crystal  system  method  MLIP-based SCPH lowest static phonon frequency of the superlattice at 300 K [1/cm]  lowest cell-doubling ω_static (SCPH, 300 K, MLIP) [1/cm]  static ω(Γ) of the lowest optical mode, if IR-active, at T = 300 K (SCPH, MLIP) [1/cm]  lattice anharmonicity σ for thermal plus zero-point displacements at 300 K by SCPH with a machine-learning force field  vibrational free energy F_vib at T = 300 K (SCPH, ML potential) [meV atom⁻¹]  minimum T with no imaginary phonon modes (SCPH + MLIP) [K]
chalcopyrite copper gallium sulfide  temperature: 300  PET-OMat, anharmonic (SCPH), on a structure that the potential relaxed and DFT didn't  44  62  72  0.27  -10.0  0.0